PBEsol predicts that NaYIn<sub>2</sub>Br<sub>6</sub> (R3) (+1.8% shear strain between [0001] and [11-20]) has a lowest zone-center optical phonon frequency (negative if imaginary) of 38.68 cm^-1, a relative permittivity ε<sub>r</sub> (electronic contribution, averaged over directions) of 4.108 and a direction-averaged n(0) of 2.027. r2SCAN gives EuAlTeO6 (P312) a main component V<sub>zz</sub> of the EFG tensor at Al of 0.42 ×10²¹ V/m², an electric field gradient asymmetry η at the aluminum nucleus of 0.02, a magnitude of the Al quadrupole coupling constant of 1.48 MHz, an Al NQR frequency ν<sub>NQR</sub> (highest line) of 0.443 MHz, a main component V<sub>zz</sub> of the EFG tensor at Te of 2.43 ×10²¹ V/m² and an electric field gradient asymmetry η at the tellurium nucleus of 0.15. r2SCAN predicts that IrCuZn<sub>2</sub> (Cmmm) has an average partial charge on iridium by Bader partitioning of -0.88 e, an average partial charge on copper by Bader partitioning of 0.02 e and an average partial charge on zinc by Bader partitioning of 0.43 e. r²SCAN+rVV10 predicts that CdSc2SeS3 (R-3m) has a shear modulus μ of 25 GPa and a Young's modulus of elasticity of 67 GPa. r²SCAN+rVV10 gives C<sub>22</sub>H<sub>26</sub>Cl<sub>2</sub>N<sub>6</sub>Pd (P-1) a hull distance of 235 meV per atom, a cohesive energy per atom of 4.72 eV per atom and a mass density of 1.68 g/cm3. PBEsol gives Ba<sub>2</sub>CoLiN (P4/mmm) (on the lattice of Ba2CoAgN) a near-Fermi-level density of states (DOS, window half-width ≈ 0.2 eV) of 0.548 states/eV per atom, a G<sub>VRH</sub> of 27.74 GPa, a Young's modulus (Voigt–Reuss–Hill average) of 71.16 GPa, an elastic constant C<sub>11</sub> of 98.56 GPa, an elastic constant C<sub>12</sub> of 13.25 GPa and an elastic constant C<sub>13</sub> of 17.44 GPa. r²SCAN+rVV10 gives C<sub>17</sub>H<sub>11</sub>LaO<sub>11</sub> (P-1) an electron band mass of 13.00 m₀. r2SCAN predicts that MgMnAl9 (P63/mmc) has a Mn 3d partial density of states at the Fermi level per eV per Mn atom of 1.35 and an Al 3p partial density of states at the Fermi level per eV per Al atom of 0.31.